DFT results

Within the Wannier-Mott model (on r²SCAN's masses and permittivity), monoclinic Sr3Ga2As4 (space group C2/c, No. 15) is found to have a Wannier-Mott exciton radius of 26.3 Å and an exciton binding energy Eb (Wannier–Mott model) of 0.030 eV.